compound, space group, case, theory, remark, result
rhombohedral ordered Mg0.5Zn0.5Te0.5Se0.5, "R3m, no. 160", Se vacancy, r²SCAN+rVV10 with HSE06 band edges, -, zero phonon line (electron capture at charge +2) 1.56 eV; relaxation energy (electron capture at charge +2) 0.92 eV; mean phonon energy (electron capture at charge +2) 13 meV; lower bound on the Huang Rhys factor (electron capture at charge +2) 72.7; classical barrier to nonradiative capture (electron capture at charge +2) 0.11 eV; emission peak if radiative (electron capture at charge +2) 0.64 eV
orthorhombic-I hafnium oxide, -, Hf vacancy, r²SCAN with HSE06 band edges, -, zero phonon line (electron capture at charge -3) 3.87 eV; relaxation energy (electron capture at charge -3) 1.40 eV; mean phonon energy (electron capture at charge -3) 55 meV; lower bound on the Huang Rhys factor (electron capture at charge -3) 25.4; classical barrier to nonradiative capture (electron capture at charge -3) 1.09 eV; emission peak if radiative (electron capture at charge -3) 2.47 eV
monoclinic ordered AgBSe0.5S1.5, "C2, no. 5", Se on the B site, r²SCAN with HSE06 band edges, -, zero phonon line (electron capture at charge 0) 1.93 eV; relaxation energy (electron capture at charge 0) 0.58 eV; emission peak if radiative (electron capture at charge 0) 1.35 eV; emission width at 300 K (electron capture at charge 0) 0.42 eV
antifluorite Na2Se, Fm-3m, Se vacancy, r²SCAN+rVV10 with HSE06 band edges, further charges may be stable, zero phonon line (electron capture at charge +2) 1.79 eV; relaxation energy (electron capture at charge +2) 0.67 eV; mean phonon energy (electron capture at charge +2) 18 meV; lower bound on the Huang Rhys factor (electron capture at charge +2) 37.3; classical barrier to nonradiative capture (electron capture at charge +2) 0.47 eV; emission peak if radiative (electron capture at charge +2) 1.12 eV
hexagonal SnSrSi3O9, "P-6c2, no. 188", "O vacancy, 6k site at (0.42, 0.29, 0.25)", r²SCAN with HSE06 band edges, further charges may be stable, zero phonon line (hole capture at charge +1) 2.89 eV; relaxation energy (hole capture at charge +1) 1.95 eV; mean phonon energy (hole capture at charge +1) 62 meV; lower bound on the Huang Rhys factor (hole capture at charge +1) 31.5; classical barrier to nonradiative capture (hole capture at charge +1) 0.11 eV; emission peak if radiative (hole capture at charge +1) 0.93 eV
tetragonal ordered AgGa0.5Al0.5S2, "I-4, no. 82", H interstitial defect, r²SCAN with HSE06 band edges, -, zero phonon line (hole capture at charge -1) 1.53 eV; classical barrier to nonradiative capture (hole capture at charge -1) 0.13 eV
hexagonal germanium dioxide, -, Sb on the Ge site, r²SCAN with HSE06 band edges, -, zero phonon line (hole capture at charge 0) 3.81 eV; relaxation energy (hole capture at charge 0) 1.05 eV; mean phonon energy (hole capture at charge 0) 82 meV; lower bound on the Huang Rhys factor (hole capture at charge 0) 12.9; emission peak if radiative (hole capture at charge 0) 2.75 eV
orthorhombic Au2O3 (gold(III) oxide), "Fdd2, no. 43", Au vacancy, r²SCAN with HSE06 band edges, further charges may be stable, zero phonon line (hole capture at charge -1) 1.47 eV; relaxation energy (hole capture at charge -1) 0.16 eV; mean phonon energy (hole capture at charge -1) 33 meV; classical barrier to nonradiative capture (hole capture at charge -1) 2.75 eV; emission peak if radiative (hole capture at charge -1) 1.31 eV; emission width at 300 K (hole capture at charge -1) 0.23 eV
orthorhombic CaGa2O4 (calcium gallate), "Pna2_1, no. 33", "Li on the Ca site, 4a (0.18, 0.49, 0.05)", r²SCAN with HSE06 band edges, -, zero phonon line (electron capture at charge 0) 3.16 eV; relaxation energy (electron capture at charge 0) 1.51 eV; mean phonon energy (electron capture at charge 0) 51 meV; lower bound on the Huang Rhys factor (electron capture at charge 0) 29.5; classical barrier to nonradiative capture (electron capture at charge 0) 0.45 eV; emission peak if radiative (electron capture at charge 0) 1.65 eV
ZnInGaO4, R3m, Co on Zn's site, r²SCAN with HSE06 band edges, -, zero phonon line (hole capture at charge 0) 1.98 eV; relaxation energy (hole capture at charge 0) 0.75 eV; mean phonon energy (hole capture at charge 0) 61 meV; lower bound on the Huang Rhys factor (hole capture at charge 0) 12.2; classical barrier to nonradiative capture (hole capture at charge 0) 0.51 eV; emission peak if radiative (hole capture at charge 0) 1.23 eV
cubic yttrium oxide, -, "Na on the Y site, 8a (0, 0, 0)", r²SCAN with HSE06 band edges, further charges may be stable, zero phonon line (electron capture at charge -1) 4.14 eV; relaxation energy (electron capture at charge -1) 1.11 eV; mean phonon energy (electron capture at charge -1) 49 meV; lower bound on the Huang Rhys factor (electron capture at charge -1) 22.8; classical barrier to nonradiative capture (electron capture at charge -1) 2.05 eV; emission peak if radiative (electron capture at charge -1) 3.02 eV
orthorhombic YNa2KSi6O15, "Imma, no. 74", Na on the K site, r²SCAN with HSE06 band edges, -, zero phonon line (electron capture at charge +1) 5.43 eV; relaxation energy (electron capture at charge +1) 1.57 eV; mean phonon energy (electron capture at charge +1) 78 meV; lower bound on the Huang Rhys factor (electron capture at charge +1) 20.2; classical barrier to nonradiative capture (electron capture at charge +1) 2.39 eV; emission peak if radiative (electron capture at charge +1) 3.87 eV
CaGaO(BO3), Ccc2, Si on Ga's site, r²SCAN with HSE06 band edges, -, zero phonon line (hole capture at charge 0) 5.18 eV; relaxation energy (hole capture at charge 0) 2.21 eV; mean phonon energy (hole capture at charge 0) 66 meV; lower bound on the Huang Rhys factor (hole capture at charge 0) 33.6; classical barrier to nonradiative capture (hole capture at charge 0) 0.99 eV; emission peak if radiative (hole capture at charge 0) 2.97 eV
triclinic SnTiCa2Si2O10, "P-1, no. 2", Ca vacancy, r²SCAN with HSE06 band edges, -, zero phonon line (electron capture at charge -1) 3.21 eV; relaxation energy (electron capture at charge -1) 1.56 eV; mean phonon energy (electron capture at charge -1) 64 meV; lower bound on the Huang Rhys factor (electron capture at charge -1) 24.3; classical barrier to nonradiative capture (electron capture at charge -1) 0.44 eV; emission peak if radiative (electron capture at charge -1) 1.65 eV
monoclinic SiSe2 (silicon diselenide), "P2_1/c, no. 14", "As on the Si site, on the 4e position, fractional coordinates 0.36, 0.2, 0.36", r²SCAN+rVV10 with HSE06 band edges, -, zero phonon line (hole capture at charge -1) 1.62 eV; relaxation energy (hole capture at charge -1) 0.39 eV; mean phonon energy (hole capture at charge -1) 28 meV; classical barrier to nonradiative capture (hole capture at charge -1) 0.96 eV; emission peak if radiative (hole capture at charge -1) 1.23 eV; emission width at 300 K (hole capture at charge -1) 0.35 eV
orthorhombic HfS3 (hafnium trisulfide), "Cmcm, no. 63", Hf vacancy, r²SCAN+rVV10 with HSE06 band edges, further charges may be stable, zero phonon line (hole capture at charge 0) 1.05 eV; relaxation energy (hole capture at charge 0) 0.60 eV; mean phonon energy (hole capture at charge 0) 7 meV; lower bound on the Huang Rhys factor (hole capture at charge 0) 81.2; classical barrier to nonradiative capture (hole capture at charge 0) 0.09 eV; emission peak if radiative (hole capture at charge 0) 0.45 eV
Mg2HfO4, C2/m, "N on O's site, site 4i at 0.45 0 0.21", r²SCAN with HSE06 band edges, -, zero phonon line (electron capture at charge 0) 3.13 eV; relaxation energy (electron capture at charge 0) 1.57 eV; mean phonon energy (electron capture at charge 0) 53 meV; lower bound on the Huang Rhys factor (electron capture at charge 0) 29.8; classical barrier to nonradiative capture (electron capture at charge 0) 0.39 eV; emission peak if radiative (electron capture at charge 0) 1.56 eV
polar orthorhombic zirconia, -, Na on the Zr site, r²SCAN with HSE06 band edges, further charges may be stable, zero phonon line (electron capture at charge -1) 3.95 eV
SiS2-type beryllium iodide, -, Cu interstitial defect, r²SCAN+rVV10 with HSE06 band edges, -, zero phonon line (hole capture at charge -1) 2.70 eV; relaxation energy (hole capture at charge -1) 0.69 eV; mean phonon energy (hole capture at charge -1) 37 meV; classical barrier to nonradiative capture (hole capture at charge -1) 1.45 eV; emission peak if radiative (hole capture at charge -1) 2.01 eV; emission width at 300 K (hole capture at charge -1) 0.48 eV
orthorhombic Zn2SnO4 (zinc orthostannate), "Cmmm, no. 65", Zn on the Sn site, r²SCAN with HSE06 band edges, -, zero phonon line (electron capture at charge -1) 0.91 eV; relaxation energy (electron capture at charge -1) 0.84 eV; mean phonon energy (electron capture at charge -1) 42 meV; lower bound on the Huang Rhys factor (electron capture at charge -1) 19.7; classical barrier to nonradiative capture (electron capture at charge -1) 0.00 eV
trigonal Mg2Na14Te9, "P-3, no. 147", H interstitial defect, r²SCAN+rVV10 with HSE06 band edges, -, zero phonon line (electron capture at charge 0) 1.60 eV; relaxation energy (electron capture at charge 0) 1.59 eV
rhombohedral BaSiF6 (barium hexafluorosilicate), "R-3m, no. 166", O on the F site, r²SCAN with HSE06 band edges, -, zero phonon line (electron capture at charge 0) 5.75 eV
triclinic V4Bi6CaO20, "P-1, no. 2", "Co on the vanadium site, 2i position, fractional coordinates 0.34, 0.38, 0.25", r²SCAN with HSE06 band edges, -, zero phonon line (hole capture at charge -2) 2.16 eV; relaxation energy (hole capture at charge -2) 0.76 eV; mean phonon energy (hole capture at charge -2) 63 meV; lower bound on the Huang Rhys factor (hole capture at charge -2) 12.1; classical barrier to nonradiative capture (hole capture at charge -2) 0.65 eV; emission peak if radiative (hole capture at charge -2) 1.40 eV
tetragonal ordered Cd0.5Zn0.5Se, "I-42d, no. 122", Zn vacancy, r²SCAN+rVV10 with HSE06 band edges, further charges may be stable, zero phonon line (electron capture at charge -1) 1.02 eV; relaxation energy (electron capture at charge -1) 0.39 eV; mean phonon energy (electron capture at charge -1) 15 meV; lower bound on the Huang Rhys factor (electron capture at charge -1) 26.2; classical barrier to nonradiative capture (electron capture at charge -1) 0.25 eV; emission peak if radiative (electron capture at charge -1) 0.63 eV